According to rev-vdW-DF2, TlCl (Cmcm) has a volume of the unit cell (Z = 4) of 244.2 Å³.